{"formula": "tetragonal Al5MnSc", "sg": "P4/mmm", "xc": "r2SCAN meta-GGA", "ε2 at 0.5 eV excluding the intraband (Drude) term": 45, "ε2 at 0.75 eV excluding the intraband (Drude) term": 55, "ε2 at 1 eV excluding the intraband (Drude) term": 42, "ε2 at 1.25 eV excluding the intraband (Drude) term": 33, "ε2 at 1.5 eV excluding the intraband (Drude) term": 28, "ε2 at 2 eV excluding the intraband (Drude) term": 20}
{"formula": "orthorhombic cerium diantimonide", "sg": "Cmce", "xc": "r2SCAN+rVV10", "density of states at the Fermi level [per eV per atom]": 0.57}
{"formula": "tetragonal SnPt4La2Ge3", "sg": "P-4m2", "xc": "r2SCAN meta-GGA", "EFG Vzz (La) [×10²¹ V/m²]": 4.90, "asymmetry parameter of the electric field gradient at La": 0.29, "magnitude of e²qQ/h at the La site [MHz]": 24.4, "La NQR frequency ν_NQR (highest line) [MHz]": 5.18, "EFG Vzz (Sn) [×10²¹ V/m²]": -14.0, "asymmetry parameter of the electric field gradient at Sn": 0.00}
{"formula": "tetragonal Al4Au3CuBa2", "sg": "P-4m2", "xc": "r2SCAN meta-GGA", "λ_dip (reflectance) [nm]": 560, "dip reflectivity R_dip [%]": 63}
{"formula": "tetragonal Zn3Pt2Nb", "sg": "P4/mmm", "xc": "PET-OMat-S (machine-learned potential)", "incompressibility [GPa]": 152}
{"formula": "monoclinic Nb3TaN4", "sg": "P21/m", "case": "P = 6 GPa", "xc": "r2SCAN meta-GGA", "remark": "doubtful: the cell's symmetry or starting geometry may have kept it from a lower structure", "distance from N to its farthest first-shell neighbor [angstrom]": 2.319, "volumetric change [%]": -2.270}
{"formula": "LiNbF6", "sg": "R-3", "case": "(2-1-16) surface, ending in half a plane of F over F, 2 F, LiNb, half a plane of F and F, from the bulk band edges", "xc": "r2SCAN meta-GGA", "surface EA [eV]": 4.76}
{"formula": "tetragonal Sn2La2Sr", "sg": "P4/mbm", "xc": "r2SCAN meta-GGA", "elastic constant C11 [GPa]": 82.8, "elastic constant C12 [GPa]": 35.5, "elastic constant C13 [GPa]": 27.2, "elastic constant C33 [GPa]": 81.7, "elastic constant C44 [GPa]": 36.6, "elastic constant C66 [GPa]": 34.9}
{"formula": "monoclinic Ba3As2P4O16", "sg": "C2/c", "xc": "r2SCAN shifted to the HSE06 gap", "589 nm refractive index along an indicatrix axis inclined at 3° to a": 1.70, "principal refractive index at 589 nm (axis nearly normal to the ab plane)": 1.73, "refractive index n along [010] at λ = 589 nm": 1.73}
{"formula": "monoclinic UCrCsO6", "sg": "P21/c", "xc": "r2SCAN+U", "b-axis hole mass mh,b [m_e]": 13}
{"formula": "rhombohedral SnPbTe2 (10-14)", "sg": "R3m", "case": "terminated by Pb over Te, from the bulk band edges", "xc": "HSE06 hybrid DFT", "valence band maximum below the vacuum level [eV]": 4.50}
{"formula": "Cu3O2(BO3)", "sg": "P21/c", "xc": "r2SCAN meta-GGA", "hole mass along an axis tilted 34° from [101] [m_e]": 1.2, "b-axis hole mass mh,b [m_e]": 2.8, "hole mass along an axis tilted 20° from [10−1] [m_e]": 9.6}
{"formula": "orthorhombic Ni4TaB2", "sg": "Cmmm", "xc": "r2SCAN meta-GGA", "EFG Vzz (Ta) [×10²¹ V/m²]": -10.1, "asymmetry parameter of the electric field gradient at Ta": 0.17, "magnitude of e²qQ/h at the Ta site [MHz]": 772, "Ta NQR frequency ν_NQR (highest line) [MHz]": 165, "EFG Vzz (B) [×10²¹ V/m²]": -0.32, "asymmetry parameter of the electric field gradient at B": 0.07}
{"formula": "rhombohedral ZnCdRb2Cl6", "sg": "R-3", "xc": "r2SCAN+rVV10 shifted to the HSE06 gap", "energy at which direct absorption first reaches 1 per micrometre [eV]": 3.90, "computed absorption onset energy minus bandgap [eV]": 0.56, "energy at which direct absorption first reaches 10 per micrometre [eV]": 5.56, "direct contribution to the absorption coefficient at 589 nm [per μm]": 0.00, "ideal solar conversion efficiency of a 0.5 micron thick PV cell without phonon-assisted absorption [%]": 0.2}
{"formula": "Ba3LuSb3", "sg": "C2/c", "xc": "r2SCAN+rVV10", "formation energy relative to the convex hull [meV/atom]": 0.0, "cohesive energy [eV/atom]": 4.10, "mass per unit volume [g/cc]": 5.97, "E_form (SOC) [eV/atom]": -1.295}
{"formula": "cubic InZrPt2", "sg": "Fm-3m", "xc": "r2SCAN meta-GGA", "elastic constant C11 [GPa]": 185, "elastic constant C12 [GPa]": 169, "elastic constant C44 [GPa]": 46.0}
{"formula": "PtSn(10-11) [P63/mmc]/TiGe2(001) [Fddd] interface", "xc": "r2SCAN+rVV10", "interfacial work of separation [J m-2]": 2.67, "shortest distance across the interface [angstrom]": 2.39, "contact potential difference V_CPD [eV]": 0.642}
{"formula": "h-magnesium oxide", "sg": "P63/mmc", "xc": "r2SCAN meta-GGA", "K/μ": 2.03, "longitudinal speed of sound [km/s]": 8.66, "transverse speed of sound [km/s]": 4.73, "average sound velocity [km/s]": 5.27, "T_Debye [K]": 706, "theoretical minimum κL [W/m·K]": 2.0, "lab value": "MgO (cubic, Fm-3m): Debye temperature = 950 K (single crystal); MgO (rock salt, Fm-3m): longitudinal speed of sound = 9.709 km/s (293 K, Hill average of single-crystal constants, resonance), transverse speed of sound = 6.014 km/s (300 K, Hill average of single-crystal constants, ultrasonic pulse)"}
{"formula": "monoclinic IrSnGaS2", "sg": "Cm", "xc": "r2SCAN meta-GGA", "incompressibility [GPa]": 103}
{"formula": "KCuO2", "sg": "Cmcm", "case": "(110) surface, ending in K over 2 O, from the bulk band edges", "xc": "r2SCAN meta-GGA", "valence band maximum below the vacuum level [eV]": 3.90}
{"formula": "tetragonal NiSr2O3F", "sg": "I4mm", "xc": "r2SCAN meta-GGA", "mean-field critical temperature [K]": 250, "Weiss constant θ [K]": 248}
{"formula": "ThPa3Hf2Si2N4", "sg": "I-4m2", "xc": "r2SCAN meta-GGA", "formation energy per atom [eV/atom]": -1.42}
{"formula": "rhombohedral Sn2Au3Y2", "sg": "R-3m", "xc": "r2SCAN meta-GGA", "cell volume per atom [Å³/atom]": 22.4}
{"formula": "tetragonal Sn2MgLa2", "sg": "P4/mbm", "xc": "r2SCAN meta-GGA", "La-5d N(EF) per eV per La atom": 0.70, "La-4f N(EF) per eV per La atom": 0.051, "Sn-5s N(EF) per eV per Sn atom": 0.002, "Sn-5p N(EF) per eV per Sn atom": 0.15}
{"formula": "tetragonal GaZn2CuTe4", "sg": "I-42m", "xc": "r2SCAN + SOC", "remark": "The undoped crystal's own electrons and holes change the coefficient by 10 μV/K or more up to 10¹⁸ per cm³ at 900 K, and the second set's often at heavier doping and lower temperature too. Those values hang on the gap, and on giving electrons and holes the same relaxation time. r2SCAN usually makes a gap too narrow. HSE06 gives these bands a gap of 1.54 eV", "σa/τ (undoped, 600 K) [×10¹⁸ per Ω m s]": 0.00031, "σa/τ (undoped, 900 K) [×10¹⁸ per Ω m s]": 0.015, "undoped electrical conductivity over relaxation time along the c axis at 600 K [×10¹⁸ per Ω m s]": 0.00027, "undoped electrical conductivity over relaxation time along the c axis at 900 K [×10¹⁸ per Ω m s]": 0.012}
{"formula": "CsLi2BS3", "sg": "Pnma", "xc": "r2SCAN meta-GGA", "formation energy relative to the convex hull [meV/atom]": 0.0, "cohesive energy [eV/atom]": 3.95, "mass per unit volume [g/cc]": 2.60}
{"formula": "monoclinic Bi2InZnBa", "sg": "C2/m", "xc": "r2SCAN+rVV10", "EFG Vzz (Ba) [×10²¹ V/m²]": 4.21, "asymmetry parameter of the electric field gradient at Ba": 0.96, "magnitude of e²qQ/h at the Ba site [MHz]": 24.0, "Ba NQR frequency ν_NQR (highest line) [MHz]": 13.7, "EFG Vzz (Zn) [×10²¹ V/m²]": -2.34, "asymmetry parameter of the electric field gradient at Zn": 0.66}
{"formula": "CaBe2Ge2-type Pt2LaGe2", "xc": "r2SCAN meta-GGA", "computed SOC-corrected band gap [eV]": 0.00, "lab value": "Pt2LaGe2 (P21/c): band gap = 0 eV (a metal, no gap)"}
{"formula": "monoclinic Sn2AuSr", "sg": "P21/m", "xc": "r2SCAN meta-GGA", "remark": "metallic, and in good metals electrons carry most of the heat", "K/μ": 2.26, "longitudinal speed of sound [km/s]": 3.33, "transverse speed of sound [km/s]": 1.75, "average sound velocity [km/s]": 1.96, "T_Debye [K]": 193, "theoretical minimum κL [W/m·K]": 0.42}
{"formula": "monoclinic K3SiTe3", "sg": "C2/m", "case": "n-type carriers", "xc": "r2SCAN + SOC", "600 K Seebeck coefficient when doped to 1e+18 carriers per cubic centimeter [uV/K]": -590, "600 K Seebeck coefficient when doped to 1e+19 carriers per cubic centimeter [uV/K]": -392, "600 K Seebeck coefficient when doped to 1e+20 carriers per cubic centimeter [uV/K]": -205, "600 K Seebeck coefficient when doped to 1e+21 carriers per cubic centimeter [uV/K]": -58}
{"formula": "trigonal Au2Ca2PSb", "sg": "P3m1", "xc": "r2SCAN meta-GGA", "lowest zone-centre optic mode frequency (negative when imaginary) [cm⁻¹]": 49.10}
{"formula": "tetragonal Ag2CeSi2", "sg": "I4/mmm", "xc": "r2SCAN meta-GGA", "computed VBM–CBM gap [eV]": 0.00}